PET-OMAD-S (machine-learned potential) predicts that Mo2Nb2RhTa in I4mm has a conventional cell volume of 387.1 Å³ and a number of formula units Z of 4.

r2SCAN meta-GGA gives K3PdHg2 in Pnma a conventional cell volume of 864.7 Å³ and a number of atoms in the cell of 24.

r2SCAN+rVV10 predicts that La4Pt2Bi in I-42d has a conventional cell volume of 836.9 Å³ and a number of atoms in the cell of 28.

r2SCANh gives MnO4W in P2/c a conventional cell volume (Z = 2) of 137.2 Å³.

PET-MAD-S 1.6 (machine-learned potential) gives LiLuSe2 in R-3m a conventional cell volume (hexagonal axes, 12 atoms) of 264.3 Å³ and a volume per atom of 22.02 Å³.

DFT (PBE) gives GaHfTe in P4/nmm a conventional cell volume (6 atoms) of 130.1 Å³ and a volume per atom of 21.69 Å³.

DFT (PBEsol) gives GaLi2O4V in I-4 a conventional cell volume of 176.1 Å³ and a number of atoms in the cell of 16.

HSE06 hybrid DFT gives AsCl6K2Tl in R3 (remark: doubtful: the cell may not be fully relaxed) a conventional cell volume (hexagonal axes, 30 atoms) of 966.5 Å³.

r2SCAN meta-GGA gives MoNi4 in I4/m a conventional cell volume of 113.3 Å³ and a number of atoms in the cell of 10.

r2SCAN meta-GGA gives CLa2Mn2Si2 in C2/m a conventional cell volume (Z = 2) of 263.5 Å³.

MACE-MPA-0 (machine-learned potential) gives GePdTi in P-62m a conventional cell volume of 142.0 Å³, a number of atoms in the cell of 9 and a volume per atom of 15.77 Å³.

r2SCAN meta-GGA predicts that Co2La2SiSn in P4mm has a conventional cell volume of 134.8 Å³, a number of formula units Z of 1 and a volume per atom of 22.46 Å³.

PET-OMat-S (machine-learned potential) predicts that Br6Li2PTl in R-3 has a conventional cell volume (hexagonal axes, 30 atoms) of 931.6 Å³.

DFT-LDA gives cubic GeS in Fm-3m a conventional cell volume of 147.8 Å³ and a number of formula units Z of 4.

DFT (PBEsol) gives Ti2Ni3 in I4/mmm a conventional cell volume of 124.6 Å³ and a number of atoms in the cell of 10.

DFT (PBEsol) predicts that Fe3Co6NiPd5 in Cm has a conventional cell volume of 366.7 Å³ and a number of formula units Z of 2.

r2SCAN meta-GGA predicts that CrFeMn2P4 in Cc has a conventional cell volume (32 atoms) of 391.0 Å³ and a volume per atom of 12.22 Å³.

r2SCAN meta-GGA gives Ga4N3P in Cm a conventional cell volume (16 atoms) of 214.8 Å³.

MACE-MPA-0 (machine-learned potential) gives MoW3 in Cmmm a conventional cell volume (8 atoms) of 127.5 Å³.

AFQMC gives rock-salt CaO a conventional cell volume (Z = 4) of 110.9 Å³.

DFT-LDA gives Sn3PbSe2Te2 in I4/mmm a conventional cell volume of 453.6 Å³ and a number of formula units Z of 2.

r2SCAN meta-GGA gives AgCu2TaTe4 in P-42m a conventional cell volume (Z = 1) of 228.8 Å³.

HSE06 hybrid DFT predicts that IrMo2Ni in Pmmm has a conventional cell volume of 54.87 Å³ and a number of formula units Z of 1.

DFT (PBEsol) gives Ga3B3P2Sb4 in Cm a conventional cell volume (Z = 2) of 476.6 Å³.

r2SCAN+rVV10 gives Lu2O2Te in P-3m1 a conventional cell volume of 88.10 Å³, a number of formula units Z of 1 and a volume per atom of 17.62 Å³.

r2SCAN meta-GGA gives GeNi3Si2 in P4mm a conventional cell volume of 75.58 Å³ and a number of atoms in the cell of 6.

r2SCAN meta-GGA predicts that BiMn15Ni16 in Fm-3m has a conventional cell volume (128 atoms) of 1635 Å³.

r2SCAN meta-GGA predicts that U2PtAl3 in P63/mmc has a conventional cell volume of 223.7 Å³, a number of atoms in the cell of 12 and a volume per atom of 18.64 Å³.

PET-OMat-S (machine-learned potential) gives LaSb in P6_3/mmc a conventional cell volume (Z = 2) of 145.8 Å³.

DFT (PBEsol) predicts that AlGa4InP6 in P3m1 has a conventional cell volume of 252.1 Å³ and a number of atoms in the cell of 12.

r2SCAN meta-GGA predicts that Mg2Ag5Zn5 in C2/m has a conventional cell volume of 385.4 Å³ and a number of atoms in the cell of 24.

r2SCAN meta-GGA predicts that Ba4Zn6TlSiSn8 in I-42m has a conventional cell volume of 1064 Å³, a number of atoms in the cell of 40 and a volume per atom of 26.60 Å³.